According to r2SCAN+rVV10, IrBa5Br5 (space group #12) has an electron density-of-states effective mass of 3.2 m_0, an effective density of states at the conduction band edge at 300 K of 1.4e+20 per cm³, an energy separation to the next conduction band of the same spin of 0.01 eV, a hole effective mass of 1.5 m_0, a hole DOS effective mass of 2.5 m_0 and an effective density of states for holes at T = 300 K of 1e+20 per cm³.